First-principles data

Task: estimate the r²SCAN result for CaCu4P2 [P42/mnm] (remark: without LO-TO splitting).
Answer: highest phonon wavenumber at q = 0 (without LO–TO splitting) 315 1/cm

Task: estimate the PET-OMat-S (machine-learned potential) result for chalcopyrite CdGeP2 [I-42d] (+1% biaxial strain in the (001) plane) (remark: without LO-TO splitting).
Answer: highest phonon wavenumber at q = 0 (without LO–TO splitting) 361 1/cm

Task: estimate the r²SCAN result for Lu3ScS8 [P1, no. 1] (remark: without LO-TO splitting).
Answer: highest phonon wavenumber at q = 0 (without LO–TO splitting) 526 1/cm

Task: estimate the HSE06 result for RuLiZn2 [P4/mmm] (remark: without LO-TO splitting).
Answer: highest phonon wavenumber at q = 0 (without LO–TO splitting) 396 1/cm